Simulation summary

When AcZnGeH (space group P3m1, No. 156) is calculated with r2SCAN shifted to the HSE06 gap, the zero-frequency electronic refractive index is 4.02, the high-frequency dielectric constant ε∞ is 16.2, the real refractive index (589 nm) is 6.69, the long-wavelength birefringence is 0.232, the 589 nm birefringence is 0.342 and the direct absorption onset at α = 1 μm⁻¹ is 1.64 eV.
When ZFO (ZnFe2O4) (space group R3m, No. 160) is calculated with r2SCAN+U shifted to the HSE06 gap, the zero-frequency electronic refractive index is 2.16, the high-frequency dielectric constant ε∞ is 4.69, the real refractive index (589 nm) is 2.26, the long-wavelength birefringence is 0.051, the 589 nm birefringence is 0.063 and the Abbe value is 15. Experimentally, ZnFe2O4 (franklinite, Fd-3m) has a refractive index of 2.36 (at 589 nm).
When C15H11NO3S (space group P-1) is calculated with r2SCAN+rVV10 shifted to the HSE06 gap, the zero-frequency electronic refractive index is 1.81, the high-frequency dielectric constant ε∞ is 3.28, the real refractive index (589 nm) is 1.87, the long-wavelength birefringence is 0.233, the 589 nm birefringence is 0.259 and the Abbe value is 18.
We ran r2SCAN shifted to the HSE06 gap on Zn2GeF8 (space group C2/m) and found that its zero-frequency electronic refractive index is 1.49, its high-frequency dielectric constant ε∞ is 2.22, its real refractive index (589 nm) is 1.50, its long-wavelength birefringence is 0.009, its 589 nm birefringence is 0.009 and its Abbe value is 90.
We ran r2SCAN+rVV10 shifted to the HSE06 gap on the potassium thallium lead bromide KTlPb2Br6 (space group R3, No. 146) and found that its zero-frequency electronic refractive index is 2.08, its high-frequency dielectric constant ε∞ is 4.31, its real refractive index (589 nm) is 2.19, its long-wavelength birefringence is 0.041, its 589 nm birefringence is 0.048 and its Abbe value is 12.
We ran r2SCAN+rVV10 shifted to the HSE06 gap on ordered Rb0.5Li0.5HgCl3 (space group R-3, No. 148) and found that its zero-frequency electronic refractive index is 1.77, its high-frequency dielectric constant ε∞ is 3.12, its real refractive index (589 nm) is 1.81, its long-wavelength birefringence is 0.041, its 589 nm birefringence is 0.048 and its Abbe value is 26.
We ran r2SCAN+rVV10 shifted to the HSE06 gap on C22H14Br2N2 (space group Pnc2) and found that its zero-frequency electronic refractive index is 1.85, its high-frequency dielectric constant ε∞ is 3.43, its real refractive index (589 nm) is 1.91, its long-wavelength birefringence is 0.203, its 589 nm birefringence is 0.232 and its Abbe value is 19.
We ran r2SCAN+rVV10 shifted to the HSE06 gap on VPS4 (space group C2/m, No. 12) and found that its zero-frequency electronic refractive index is 2.60, its high-frequency dielectric constant ε∞ is 6.77, its real refractive index (589 nm) is 2.89, its long-wavelength birefringence is 0.479, its 589 nm birefringence is 0.642 and its direct absorption onset at α = 1 μm⁻¹ is 1.94 eV.
We ran r2SCAN+U shifted to the HSE06 gap on the manganese gallium molybdenum oxide MnGa2MoO8 (space group Cmmm, No. 65) and found that its zero-frequency electronic refractive index is 2.48, its high-frequency dielectric constant ε∞ is 6.17, its real refractive index (589 nm) is 2.69, its long-wavelength birefringence is 0.308, its 589 nm birefringence is 0.357 and its direct absorption onset at α = 1 μm⁻¹ is 2.51 eV.
We ran r2SCAN shifted to the HSE06 gap on potassium trivanadate (KV3O8) (space group P21/m, No. 11) and found that its zero-frequency electronic refractive index is 2.14, its high-frequency dielectric constant ε∞ is 4.58, its real refractive index (589 nm) is 2.24, its long-wavelength birefringence is 0.170, its 589 nm birefringence is 0.222 and its Abbe value is 15.
When BaSrZrSnO6 (space group F-43m, No. 216) is calculated with r2SCAN shifted to the HSE06 gap, the zero-frequency electronic refractive index is 1.96, the high-frequency dielectric constant ε∞ is 3.86, the real refractive index (589 nm) is 2.00, the Abbe value is 42, the direct absorption onset at α = 1 μm⁻¹ is 6.26 eV and the calculated absorption edge offset above Eg is 0.24 eV.
When Mg2CrTaO6 (space group P21/m) is calculated with r2SCAN+U shifted to the HSE06 gap, the zero-frequency electronic refractive index is 2.05, the high-frequency dielectric constant ε∞ is 4.22, the real refractive index (589 nm) is 2.10, the long-wavelength birefringence is 0.038, the 589 nm birefringence is 0.042 and the Abbe value is 31.
We ran r2SCAN+rVV10 shifted to the HSE06 gap on NpH4I5 (space group P1, No. 1) and found that its zero-frequency electronic refractive index is 2.30, its high-frequency dielectric constant ε∞ is 5.30, its real refractive index (589 nm) is 2.37, its long-wavelength birefringence is 0.829, its 589 nm birefringence is 1.220 and its direct absorption onset at α = 1 μm⁻¹ is 1.85 eV.
When Tl4CeTe4 (space group C2/m) is calculated with r2SCAN+rVV10 shifted to the HSE06 gap, the zero-frequency electronic refractive index is 3.32, the high-frequency dielectric constant ε∞ is 11.0, the real refractive index (589 nm) is 3.87, the long-wavelength birefringence is 0.049, the 589 nm birefringence is 0.304 and the direct absorption onset at α = 1 μm⁻¹ is 1.34 eV.
We ran r2SCAN shifted to the HSE06 gap on the scandium hafnium oxide Sc2Hf2O7 (space group C2/m, No. 12) and found that its zero-frequency electronic refractive index is 1.89, its high-frequency dielectric constant ε∞ is 3.57, its real refractive index (589 nm) is 1.92, its long-wavelength birefringence is 0.048, its 589 nm birefringence is 0.051 and its Abbe value is 42.
We ran r2SCAN+rVV10 shifted to the HSE06 gap on the francium sodium americium iodide Fr2NaAmI6 (space group Fm-3m, No. 225) and found that its zero-frequency electronic refractive index is 1.91, its high-frequency dielectric constant ε∞ is 3.65, its real refractive index (589 nm) is 1.85, its direct absorption onset at α = 1 μm⁻¹ is 1.83 eV and its calculated absorption edge offset above Eg is 0.13 eV.